Calculated properties

tetragonal Pd4S(110)/cubic CdTe(110) / r2SCAN+rVV10 (remark: this method failed a lab check: work of separation) / separation work 1.76 J/m2